When C20H8Cl2N4O4 (P21/c) is calculated with r²SCAN+rVV10, the mean Bader basin volume (C) is 8.9 Å³, the mean Bader basin volume (H) is 5.4 Å³, the mean Bader basin volume (O) is 17.6 Å³, the mean Bader basin volume (N) is 13.6 Å³ and the mean Bader basin volume (Cl) is 27.8 Å³.
When the Cl interstitial in glassy SiN (atomic ratio Si:N = 42.9:57.1) is calculated with DFT-HSE06 (remark: this method missed its lab check in oxides; a learned potential made the glass), the standard deviation over sites of the vertical level above valence band (charge 0 to -1) is 0.50 eV.
When Nb2C (Pnnm) is calculated with rSCAN, the density of states within about 0.2 eV of the Fermi level is 0.393 states/eV per atom.
We ran DFT-r2SCAN on MgHg5Se4Te2 (P3m1, No. 156) (+1% isotropic strain within the (0001) plane) and found that its lowest optical phonon at the zone centre (negative if imaginary) is 14.83 cm⁻¹.
We ran DFT-r2SCAN on La2Pt3AgAs4 (P-4m2, No. 115) and found that its colour CIELAB (L*) is 73, its colour CIELAB (a*) is -2, its colour CIELAB (b*) is -2 and its colour CIELAB (C*) is 3.
We ran DFT-r2SCAN on Ti4CrC2N3 (R3m) and found that its lattice constant a is 3.018 Å and its lattice constant c is 36.60 Å.
When a film of TiNi on GaN(0001) is calculated with DFT-r2SCAN, the interface energy is -0.76 J/m².
We ran DFT-r2SCAN on W3Si4 (I4/mmm, No. 139) and found that its density is 11.46 g/cm³, its energy above competing phases is -3 meV/atom, its cohesive energy is 6.35 eV/atom and its states at Fermi level is 0.15 per eV per atom.
We ran HISS+SOC on a (100)-oriented film of Ni2InSn2 (film thickness ca. 9 Å, Miller indices {100} referred to the underlying tetragonal lattice) and found that its theoretical band gap is 0.00 eV.
When C17H16BrClN2Pt (P-1, No. 2) is calculated with r²SCAN+rVV10, the quadrupole coupling size (Cl) is 30.9 MHz and the highest NQR line (Cl) is 15.5 MHz.
We ran r²SCAN with HSE06 band edges on a La substitutional on Sr in SrZr(PO4)2 (P-1, No. 2) (remark: further charges may be stable) and found that its zero phonon line (hole capture at charge 0) is 4.71 eV, its relaxation energy (hole capture at charge 0) is 1.05 eV, its mean phonon energy (hole capture at charge 0) is 85 meV, its lower bound on the Huang Rhys factor (hole capture at charge 0) is 12.4, its classical barrier to nonradiative capture (hole capture at charge 0) is 3.20 eV and its emission peak if radiative (hole capture at charge 0) is 3.66 eV.
When C12H12N2OS (P21) is calculated with r²SCAN+rVV10, the formation energy is -0.10 eV per atom.